DFT results

NaSbZn (F$\bar{4}$3m, No. 216) was studied in PBEsol, where its cell volume V (Z = 4) equals 292.5 Å³ and its volume per atom equals 24.37 Å³.
FeLiSe$_2$ (Cm, No. 8) was studied in HSE06, where its cell volume V equals 562.8 Å³, its number of formula units Z equals 6 and its volume per atom equals 23.45 Å³.
Within SevenNet-0 (machine-learned potential), Al$_2$CCe$_2$Ru$_2$ (C2/m, No. 12) is found to have a cell volume V (14 atoms) of 264.5 Å³.
PbS (I4mm, No. 107) was studied in PBE, where its cell volume V equals 1114 Å³ and its number of atoms in the cell equals 36.
Within r²SCAN, BiCl$_5$Sn (P2$_1$/c, No. 14) is found to have a cell volume V of 856.5 Å³, a number of formula units Z of 4 and a volume per atom of 30.59 Å³.
CrO$_6$RuSr$_2$ (P4/mcc, No. 124) was studied in r2SCAN+U, where its cell volume V (20 atoms) equals 235.6 Å³.
Al$_2$Ru$_3$Sn (P$\bar{3}$m1, No. 164) was studied in HSE06, where its cell volume V equals 84.99 Å³ and its number of formula units Z equals 1.
PdZn$_8$ (I4/mmm, No. 139) was studied in r²SCAN, where its cell volume V equals 250.0 Å³ and its number of atoms in the cell equals 18.
Cu (Fm$\bar{3}$m, No. 225) was studied in GFN1-xTB (tight binding), where its cell volume V equals 55.90 Å³, its number of atoms in the cell equals 4 and its volume per atom equals 13.98 Å³.
O$_4$WY (Cmmm, No. 65) was studied in r²SCAN, where its cell volume V (12 atoms) equals 156.4 Å³.
tridymite-type AlO$_4$P (P6$_3$mc, No. 186) was studied in r²SCAN, where its cell volume V equals 210.1 Å³, its number of formula units Z equals 2 and its volume per atom equals 17.51 Å³.
CsScP2Se4S3 (C2) was studied in r2SCAN+rVV10, where its cell volume V equals 606.3 Å³ and its number of formula units Z equals 2.